First-principles data

* KH2S3 in #1: a learned potential, harmonic, on a structure that the potential relaxed and DFT didn't ratio of the lowest phonon gap's upper edge to its lower (1 if there is no gap) by a learned potential 1.04, zero-point energy by a learned potential 94.5 meV per atom, vibrational entropy at 298 K by a learned potential 181.8 J/(mol K)
* LaTaCuSi in #63: PET-MAD, harmonic, on a structure that the potential relaxed and DFT didn't ratio of the lowest phonon gap's upper edge to its lower (1 if there is no gap) by a learned potential 1.09, zero-point energy by a learned potential 27.9 meV per atom, vibrational entropy at 298 K by a learned potential 148.8 J/(mol K)
* Au2GaSi2 in #11: PET-MAD, harmonic, on a structure that the potential relaxed and DFT didn't ratio of the lowest phonon gap's upper edge to its lower (1 if there is no gap) by a learned potential 1, zero-point energy by a learned potential 35.9 meV per atom, vibrational entropy at 298 K by a learned potential 182.0 J/(mol K)
* SnNbF6 in #64: PET-MAD, harmonic, on a structure that the potential relaxed and DFT didn't ratio of the lowest phonon gap's upper edge to its lower (1 if there is no gap) by a learned potential 1, zero-point energy by a learned potential 49.5 meV per atom, vibrational entropy at 298 K by a learned potential 201.6 J/(mol K)